First-principles data

compound & symmetry & system & theory & remark & result \\
\hline
Ag₂HgSeSiTe₃ & Cm, no. 8 & holes & HSE06+SOC & - & 600 K Seebeck coefficient when doped to 1e+18 carriers per cubic centimeter 497 μV K⁻¹; 600 K Seebeck coefficient when doped to 1e+19 carriers per cubic centimeter 306 μV K⁻¹; 600 K Seebeck coefficient when doped to 1e+20 carriers per cubic centimeter 158 μV K⁻¹; 600 K Seebeck coefficient when doped to 1e+21 carriers per cubic centimeter 79 μV K⁻¹ \\
rocksalt BaSe & - & holes & r²SCAN+SOC & - & 600 K Seebeck coefficient when doped to 1e+18 carriers per cubic centimeter 669 μV K⁻¹; 600 K Seebeck coefficient when doped to 1e+19 carriers per cubic centimeter 472 μV K⁻¹; 600 K Seebeck coefficient when doped to 1e+20 carriers per cubic centimeter 284 μV K⁻¹; 600 K Seebeck coefficient when doped to 1e+21 carriers per cubic centimeter 142 μV K⁻¹ \\
SeS2 & P1 & holes & HSE06+SOC & - & 600 K Seebeck coefficient when doped to 1e+18 carriers per cubic centimeter 705 μV K⁻¹; 600 K Seebeck coefficient when doped to 1e+19 carriers per cubic centimeter 507 μV K⁻¹; 600 K Seebeck coefficient when doped to 1e+20 carriers per cubic centimeter 310 μV K⁻¹; 600 K Seebeck coefficient when doped to 1e+21 carriers per cubic centimeter 132 μV K⁻¹ \\
CaYCuSe3 & Cmcm & holes & HSE06+SOC & - & 600 K Seebeck coefficient when doped to 1e+18 carriers per cubic centimeter 570 μV K⁻¹; 600 K Seebeck coefficient when doped to 1e+19 carriers per cubic centimeter 375 μV K⁻¹; 600 K Seebeck coefficient when doped to 1e+20 carriers per cubic centimeter 198 μV K⁻¹; 600 K Seebeck coefficient when doped to 1e+21 carriers per cubic centimeter 74 μV K⁻¹ \\
FO₃PSn & P2₁/c, no. 14 & conduction-band electrons & HSE06+SOC & - & 600 K Seebeck coefficient when doped to 1e+18 carriers per cubic centimeter -530 μV K⁻¹; 600 K Seebeck coefficient when doped to 1e+19 carriers per cubic centimeter -334 μV K⁻¹; 600 K Seebeck coefficient when doped to 1e+20 carriers per cubic centimeter -153 μV K⁻¹; 600 K Seebeck coefficient when doped to 1e+21 carriers per cubic centimeter -41 μV K⁻¹ \\
BaNbO₃ & P6₃/mmc, no. 194 & holes & r²SCAN+SOC & The undoped crystal's own electrons and holes change the coefficient by 10 μV/K or more up to 10¹⁹ per cm³ at 300 K, up to 10²⁰ at 600 K and up to 10²⁰ at 900 K, and the second set's often at heavier doping and lower temperature too. Those values hang on the gap, and on giving electrons and holes the same relaxation time. r2SCAN usually makes a gap too narrow. HSE06 gives these bands a gap of 0.84 eV & 600 K Seebeck coefficient when doped to 1e+18 carriers per cubic centimeter 56 μV K⁻¹; 600 K Seebeck coefficient when doped to 1e+19 carriers per cubic centimeter 71 μV K⁻¹; 600 K Seebeck coefficient when doped to 1e+20 carriers per cubic centimeter 161 μV K⁻¹; 600 K Seebeck coefficient when doped to 1e+21 carriers per cubic centimeter 88 μV K⁻¹ \\
F₃In & Pm3̄m, no. 221 & holes & HSE06+SOC & - & 600 K Seebeck coefficient when doped to 1e+18 carriers per cubic centimeter 761 μV K⁻¹; 600 K Seebeck coefficient when doped to 1e+19 carriers per cubic centimeter 563 μV K⁻¹; 600 K Seebeck coefficient when doped to 1e+20 carriers per cubic centimeter 365 μV K⁻¹ \\
Cs2PSe5 & P-1 & holes & HSE06+SOC & - & 600 K Seebeck coefficient when doped to 1e+18 carriers per cubic centimeter 685 μV K⁻¹; 600 K Seebeck coefficient when doped to 1e+19 carriers per cubic centimeter 487 μV K⁻¹; 600 K Seebeck coefficient when doped to 1e+20 carriers per cubic centimeter 289 μV K⁻¹; 600 K Seebeck coefficient when doped to 1e+21 carriers per cubic centimeter 99 μV K⁻¹ \\
Hf₃O₈Zr & P1, no. 1 & holes & r²SCAN+SOC & - & 600 K Seebeck coefficient when doped to 1e+18 carriers per cubic centimeter 766 μV K⁻¹; 600 K Seebeck coefficient when doped to 1e+19 carriers per cubic centimeter 568 μV K⁻¹; 600 K Seebeck coefficient when doped to 1e+20 carriers per cubic centimeter 373 μV K⁻¹; 600 K Seebeck coefficient when doped to 1e+21 carriers per cubic centimeter 198 μV K⁻¹ \\
MgP₂ & P4₃2₁2, no. 96 & holes & r²SCAN+SOC & - & 600 K Seebeck coefficient when doped to 1e+18 carriers per cubic centimeter 741 μV K⁻¹; 600 K Seebeck coefficient when doped to 1e+19 carriers per cubic centimeter 543 μV K⁻¹; 600 K Seebeck coefficient when doped to 1e+20 carriers per cubic centimeter 346 μV K⁻¹; 600 K Seebeck coefficient when doped to 1e+21 carriers per cubic centimeter 155 μV K⁻¹ \\
BBa₃O₇P & P6₃mc, no. 186 & conduction-band electrons & HSE06+SOC & - & 600 K Seebeck coefficient when doped to 1e+18 carriers per cubic centimeter -528 μV K⁻¹; 600 K Seebeck coefficient when doped to 1e+19 carriers per cubic centimeter -331 μV K⁻¹; 600 K Seebeck coefficient when doped to 1e+20 carriers per cubic centimeter -147 μV K⁻¹; 600 K Seebeck coefficient when doped to 1e+21 carriers per cubic centimeter -31 μV K⁻¹ \\
AgF₃Zn & R3̄c, no. 167 & conduction-band electrons & r²SCAN+SOC & - & 600 K Seebeck coefficient when doped to 1e+18 carriers per cubic centimeter -475 μV K⁻¹; 600 K Seebeck coefficient when doped to 1e+19 carriers per cubic centimeter -280 μV K⁻¹; 600 K Seebeck coefficient when doped to 1e+20 carriers per cubic centimeter -111 μV K⁻¹ \\
H₄Na₂Pd & I4/mmm, no. 139 & holes & r²SCAN+SOC & - & 600 K Seebeck coefficient when doped to 1e+18 carriers per cubic centimeter 752 μV K⁻¹; 600 K Seebeck coefficient when doped to 1e+19 carriers per cubic centimeter 554 μV K⁻¹; 600 K Seebeck coefficient when doped to 1e+20 carriers per cubic centimeter 356 μV K⁻¹; 600 K Seebeck coefficient when doped to 1e+21 carriers per cubic centimeter 167 μV K⁻¹ \\
AgScSe2 & P-3m1 & holes & r²SCAN+SOC & The undoped crystal's own electrons and holes change the coefficient by 10 μV/K or more up to 10¹⁸ per cm³ at 900 K, and the second set's often at heavier doping and lower temperature too. Those values hang on the gap, and on giving electrons and holes the same relaxation time. r2SCAN usually makes a gap too narrow. HSE06 gives these bands a gap of 1.38 eV & 600 K Seebeck coefficient when doped to 1e+18 carriers per cubic centimeter 486 μV K⁻¹; 600 K Seebeck coefficient when doped to 1e+19 carriers per cubic centimeter 299 μV K⁻¹; 600 K Seebeck coefficient when doped to 1e+20 carriers per cubic centimeter 182 μV K⁻¹; 600 K Seebeck coefficient when doped to 1e+21 carriers per cubic centimeter 121 μV K⁻¹ \\
AlF₆In₃ & Fmmm, no. 69 & conduction-band electrons & r²SCAN+SOC & - & 600 K Seebeck coefficient when doped to 1e+18 carriers per cubic centimeter -649 μV K⁻¹; 600 K Seebeck coefficient when doped to 1e+19 carriers per cubic centimeter -451 μV K⁻¹; 600 K Seebeck coefficient when doped to 1e+20 carriers per cubic centimeter -256 μV K⁻¹; 600 K Seebeck coefficient when doped to 1e+21 carriers per cubic centimeter -83 μV K⁻¹ \\
Ca₃O₄Zn & Cmmm, no. 65 & holes & HSE06+SOC & - & 600 K Seebeck coefficient when doped to 1e+18 carriers per cubic centimeter 832 μV K⁻¹; 600 K Seebeck coefficient when doped to 1e+19 carriers per cubic centimeter 634 μV K⁻¹; 600 K Seebeck coefficient when doped to 1e+20 carriers per cubic centimeter 437 μV K⁻¹; 600 K Seebeck coefficient when doped to 1e+21 carriers per cubic centimeter 250 μV K⁻¹ \\
BiCuO₃ & Pnma, no. 62 & holes & r²SCAN+SOC & The undoped crystal's own electrons and holes change the coefficient by 10 μV/K or more up to 10¹⁸ per cm³ at 600 K and up to 10²⁰ at 900 K, and the second set's often at heavier doping and lower temperature too. Those values, of which some even have their sign reversed, hang on the gap, and on giving electrons and holes the same relaxation time. r2SCAN usually makes a gap too narrow & 600 K Seebeck coefficient when doped to 1e+18 carriers per cubic centimeter 517 μV K⁻¹; 600 K Seebeck coefficient when doped to 1e+19 carriers per cubic centimeter 573 μV K⁻¹; 600 K Seebeck coefficient when doped to 1e+20 carriers per cubic centimeter 378 μV K⁻¹; 600 K Seebeck coefficient when doped to 1e+21 carriers per cubic centimeter 184 μV K⁻¹ \\
rocksalt AgBr & Fm3̄m, no. 225 & holes & r²SCAN+SOC & The undoped crystal's own electrons and holes change the coefficient by 10 μV/K or more up to 10¹⁸ per cm³ at 900 K, and the second set's often at heavier doping and lower temperature too. Those values hang on the gap, and on giving electrons and holes the same relaxation time. r2SCAN usually makes a gap too narrow. HSE06 gives these bands a gap of 1.92 eV & 600 K Seebeck coefficient when doped to 1e+18 carriers per cubic centimeter 779 μV K⁻¹; 600 K Seebeck coefficient when doped to 1e+19 carriers per cubic centimeter 581 μV K⁻¹; 600 K Seebeck coefficient when doped to 1e+20 carriers per cubic centimeter 386 μV K⁻¹; 600 K Seebeck coefficient when doped to 1e+21 carriers per cubic centimeter 204 μV K⁻¹ \\
O₁₂Sr₄Ti₃Zr & Pmmm, no. 47 & holes & r²SCAN+SOC & - & 600 K Seebeck coefficient when doped to 1e+18 carriers per cubic centimeter 793 μV K⁻¹; 600 K Seebeck coefficient when doped to 1e+19 carriers per cubic centimeter 595 μV K⁻¹; 600 K Seebeck coefficient when doped to 1e+20 carriers per cubic centimeter 397 μV K⁻¹; 600 K Seebeck coefficient when doped to 1e+21 carriers per cubic centimeter 204 μV K⁻¹ \\
Ag₄Se₄Zr & I4̄2m, no. 121 & conduction-band electrons & HSE06+SOC & - & 600 K Seebeck coefficient when doped to 1e+18 carriers per cubic centimeter -451 μV K⁻¹; 600 K Seebeck coefficient when doped to 1e+19 carriers per cubic centimeter -258 μV K⁻¹; 600 K Seebeck coefficient when doped to 1e+20 carriers per cubic centimeter -97 μV K⁻¹ \\
LuNbO₄ & C2/m, no. 12 & holes & r²SCAN+SOC & The holes are so heavy that they may hop rather than move in bands, which the calculation assumes & 600 K Seebeck coefficient when doped to 1e+18 carriers per cubic centimeter 840 μV K⁻¹; 600 K Seebeck coefficient when doped to 1e+19 carriers per cubic centimeter 642 μV K⁻¹; 600 K Seebeck coefficient when doped to 1e+20 carriers per cubic centimeter 444 μV K⁻¹; 600 K Seebeck coefficient when doped to 1e+21 carriers per cubic centimeter 245 μV K⁻¹ \\
HgP₂ & Pna2₁, no. 33 & holes & HSE06+SOC & - & 600 K Seebeck coefficient when doped to 1e+18 carriers per cubic centimeter 655 μV K⁻¹; 600 K Seebeck coefficient when doped to 1e+19 carriers per cubic centimeter 458 μV K⁻¹; 600 K Seebeck coefficient when doped to 1e+20 carriers per cubic centimeter 270 μV K⁻¹; 600 K Seebeck coefficient when doped to 1e+21 carriers per cubic centimeter 124 μV K⁻¹ \\
BaO₃Sn₂ & Imma, no. 74 & holes & r²SCAN+SOC & The undoped crystal's own electrons and holes change the coefficient by 10 μV/K or more up to 10¹⁸ per cm³ at 900 K, and the second set's often at heavier doping and lower temperature too. Those values hang on the gap, and on giving electrons and holes the same relaxation time. r2SCAN usually makes a gap too narrow. HSE06 gives these bands a gap of 1.28 eV & 600 K Seebeck coefficient when doped to 1e+18 carriers per cubic centimeter 582 μV K⁻¹; 600 K Seebeck coefficient when doped to 1e+19 carriers per cubic centimeter 386 μV K⁻¹; 600 K Seebeck coefficient when doped to 1e+20 carriers per cubic centimeter 199 μV K⁻¹; 600 K Seebeck coefficient when doped to 1e+21 carriers per cubic centimeter 53 μV K⁻¹ \\
O₆Sr₂TeZn & C2/m, no. 12 & conduction-band electrons & r²SCAN+SOC & - & 600 K Seebeck coefficient when doped to 1e+18 carriers per cubic centimeter -453 μV K⁻¹; 600 K Seebeck coefficient when doped to 1e+19 carriers per cubic centimeter -259 μV K⁻¹; 600 K Seebeck coefficient when doped to 1e+20 carriers per cubic centimeter -97 μV K⁻¹ \\
AgGaS₄Zn₂ & I4̄2m, no. 121 & conduction-band electrons & HSE06+SOC & - & 600 K Seebeck coefficient when doped to 1e+18 carriers per cubic centimeter -378 μV K⁻¹; 600 K Seebeck coefficient when doped to 1e+19 carriers per cubic centimeter -190 μV K⁻¹; 600 K Seebeck coefficient when doped to 1e+20 carriers per cubic centimeter -60 μV K⁻¹ \\
Mg2SeS & P-4m2 & electrons & HSE06+SOC & - & 600 K Seebeck coefficient when doped to 1e+18 carriers per cubic centimeter -410 μV K⁻¹; 600 K Seebeck coefficient when doped to 1e+19 carriers per cubic centimeter -219 μV K⁻¹; 600 K Seebeck coefficient when doped to 1e+20 carriers per cubic centimeter -77 μV K⁻¹ \\
CaMgP₂Sr & Cmc2₁, no. 36 & holes & r²SCAN+SOC & - & 600 K Seebeck coefficient when doped to 1e+18 carriers per cubic centimeter 558 μV K⁻¹; 600 K Seebeck coefficient when doped to 1e+19 carriers per cubic centimeter 362 μV K⁻¹; 600 K Seebeck coefficient when doped to 1e+20 carriers per cubic centimeter 184 μV K⁻¹; 600 K Seebeck coefficient when doped to 1e+21 carriers per cubic centimeter 83 μV K⁻¹ \\
Ba₂SSe₃Si & P2₁/m, no. 11 & holes & HSE06+SOC & - & 600 K Seebeck coefficient when doped to 1e+18 carriers per cubic centimeter 648 μV K⁻¹; 600 K Seebeck coefficient when doped to 1e+19 carriers per cubic centimeter 450 μV K⁻¹; 600 K Seebeck coefficient when doped to 1e+20 carriers per cubic centimeter 254 μV K⁻¹; 600 K Seebeck coefficient when doped to 1e+21 carriers per cubic centimeter 76 μV K⁻¹ \\
SrNiO3 & P63mc & holes & r²SCAN+U+SOC & - & 600 K Seebeck coefficient when doped to 1e+18 carriers per cubic centimeter 667 μV K⁻¹; 600 K Seebeck coefficient when doped to 1e+19 carriers per cubic centimeter 469 μV K⁻¹; 600 K Seebeck coefficient when doped to 1e+20 carriers per cubic centimeter 274 μV K⁻¹; 600 K Seebeck coefficient when doped to 1e+21 carriers per cubic centimeter 109 μV K⁻¹ \\
Ag₃AsS₄ & P4̄3n, no. 218 & holes & r²SCAN+SOC & The undoped crystal's own electrons and holes change the coefficient by 10 μV/K or more up to 10¹⁸ per cm³ at 600 K and up to 10¹⁹ at 900 K, and the second set's often at heavier doping and lower temperature too. Those values, of which some even have their sign reversed, hang on the gap, and on giving electrons and holes the same relaxation time. r2SCAN usually makes a gap too narrow. HSE06 gives these bands a gap of 1.38 eV & 600 K Seebeck coefficient when doped to 1e+18 carriers per cubic centimeter 686 μV K⁻¹; 600 K Seebeck coefficient when doped to 1e+19 carriers per cubic centimeter 539 μV K⁻¹; 600 K Seebeck coefficient when doped to 1e+20 carriers per cubic centimeter 342 μV K⁻¹; 600 K Seebeck coefficient when doped to 1e+21 carriers per cubic centimeter 151 μV K⁻¹ \\
F₆SnTi & C2/c, no. 15 & conduction-band electrons & r²SCAN+SOC & The electrons are so heavy that they may hop rather than move in bands, which the calculation assumes & 600 K Seebeck coefficient when doped to 1e+18 carriers per cubic centimeter -849 μV K⁻¹; 600 K Seebeck coefficient when doped to 1e+19 carriers per cubic centimeter -650 μV K⁻¹; 600 K Seebeck coefficient when doped to 1e+20 carriers per cubic centimeter -452 μV K⁻¹; 600 K Seebeck coefficient when doped to 1e+21 carriers per cubic centimeter -254 μV K⁻¹ \\
ZnZrNb2O8 & P2 & electrons & HSE06+SOC & - & 600 K Seebeck coefficient when doped to 1e+18 carriers per cubic centimeter -777 μV K⁻¹; 600 K Seebeck coefficient when doped to 1e+19 carriers per cubic centimeter -579 μV K⁻¹; 600 K Seebeck coefficient when doped to 1e+20 carriers per cubic centimeter -382 μV K⁻¹; 600 K Seebeck coefficient when doped to 1e+21 carriers per cubic centimeter -194 μV K⁻¹ \\